According to r²SCAN, IrRuLaP₂ (space group #119) has a N(E_F) including spin-orbit coupling of 0.34 per eV per atom and an E_coh (SOC) of 5.74 eV per atom. At the r²SCAN level, MgHg2 (space group I4/mmm) shows a N(E_F) including spin-orbit coupling of 0.25 per eV per atom. At the r2SCAN+rVV10 level, TiHfTe₃ (space group #11) shows a N(E_F) including spin-orbit coupling of 0.43 per eV per atom. According to r²SCAN, GaHf₄C₂Se (space group #187) has a N(E_F) including spin-orbit coupling of 0.18 per eV per atom.